| formula | symmetry | method | result |
|---|---|---|---|
| β-Zr₂N₂S | - | GGA-PBEsol | unit cell volume 142.1 Å³; number of atoms in the cell 10; volume per atom 14.21 Å³ |
| BaBi₂ | Cmcm | GGA-PBEsol | cell volume 423.4 Å³; number of atoms in the cell 12; volume per atom 35.28 Å³ |
| MnCo2Ni8 | C2/m | r²SCAN | unit cell volume (22 atoms) 237.8 Å³; volume per atom 10.81 Å³ |
| AlGa3Sb4 | P3m1 | GGA-PBE | conventional cell volume 240.7 Å³; number of formula units Z 1 |
| Zr8W | I4/mmm | HSE | volume of the unit cell 401.8 Å³; number of formula units Z 2; volume per atom 22.32 Å³ |
| LiGdZn2Ge2 | P-3m1 | r²SCAN | volume of the conventional unit cell 106.9 Å³; number of formula units Z 1 |
| CdSiAsP | I212121 | r²SCAN | unit-cell volume (Z = 4) 360.8 Å³; volume per atom 22.55 Å³ |
| Ti₆Ga₂P | P6̄2m | MS-PBEl | unit cell volume 144.0 Å³; number of formula units Z 1 |
| Ga(SH)S | Pna2₁ | r2SCAN+rVV10 | volume of the unit cell (Z = 4) 299.2 Å³; volume per atom 18.70 Å³ |
| Ca₂YPd₃ | Cmmm | r²SCAN | unit cell volume 518.2 Å³; number of formula units Z 4; volume per atom 21.59 Å³ |
| Ga₄NPAs₂ | I4̄ | PET-OMAD-S+D3(BJ) (machine-learned potential) | volume of the unit cell (16 atoms) 289.1 Å³; volume per atom 18.07 Å³ |
| MgNi₄O₈ | R3̄m | r²SCAN | volume of the unit cell (hexagonal axes, 39 atoms) 403.3 Å³; volume per atom 10.34 Å³ |
| Pt3In2 | P63/mmc | PET-OMat-S (machine-learned potential) | unit cell volume (Z = 4) 388.8 Å³ |
| Ti₄NiSi₄ | Pnma | r²SCAN | unit cell volume 1005 Å³; number of formula units Z 8; volume per atom 13.96 Å³ |
| SnGe | P6₃mc | PET-OMAD-S (machine-learned potential) | unit cell volume (4 atoms) 114.0 Å³ |
| palladium(II) chloride (PdCl₂) | Pmma | GGA-PBE | unit-cell volume 216.2 Å³; number of atoms in the cell 6 |
| Zr4CN3 | Pm-3m | GGA-PBE | unit cell volume 98.87 Å³; number of formula units Z 1 |
| Zn₂Hg₂SeTe₃ | P3m1 | Stillinger-Weber (force field) | cell volume 236.6 Å³; number of formula units Z 1 |
| KBrF₂ | P6₃/mmc | PET-MAD-S 1.6 (machine-learned potential) | unit cell volume (Z = 2) 193.2 Å³ |
| Mn₂SbAs | P6̄m2 | r²SCAN | unit-cell volume (4 atoms) 78.48 Å³ |
| YbLuBeSi₂ | Cmmm | r²SCAN | volume of the conventional unit cell (20 atoms) 366.0 Å³; volume per atom 18.30 Å³ |
| RbMgAuTe₂ | I4̄m2 | PET-MAD-S 1.6 (machine-learned potential) | unit cell volume (10 atoms) 310.7 Å³ |
| GeSi3O8 | P321 | rigid-ion Morse (force field) | unit cell volume 422.9 Å³; number of formula units Z 2 |
| La₂MnTaO₆ | P2₁/c | r²SCAN | unit cell volume (Z = 2) 265.4 Å³ |
| WHfS₄ | C2/m | BEEF-vdW | volume of the conventional unit cell 259.2 Å³; number of atoms in the cell 12; volume per atom 21.60 Å³ |
| SbGaP₂ | P4̄m2 | GGA-PBE | unit cell volume (4 atoms) 102.0 Å³ |
| Nb₄MoWC₂N₄ | Cm | DFT-LDA | unit-cell volume 250.8 Å³; number of atoms in the cell 24; volume per atom 10.45 Å³ |
| pyrochlore cadmium osmate | - | r²SCAN | volume of the unit cell (88 atoms) 1060 Å³ |
| Al₂Te₅ | I4/m | PBEsol+D3(BJ)-ATM | cell volume V 397.5 Å³; number of formula units Z 2 |
| ilmenite-type calcium stannate | - | r²SCAN | volume of the unit cell (hexagonal axes, Z = 6) 401.2 Å³ |
| ZrGeO4 | P4/mmm | rigid-ion Morse (force field) | cell volume V 60.57 Å³; number of atoms in the cell 6 |
| EuZn2 | Imma | r²SCAN | volume of the unit cell (12 atoms) 258.8 Å³ |